First-principles data

Formula	Symmetry	Method	Anisotropic Migdal–Eliashberg critical temperature T_c (r²SCAN, SOC-corrected where applicable) [K]
Ti6ON2	P-31m, no. 162	anisotropic Eliashberg theory in r2SCAN	0.8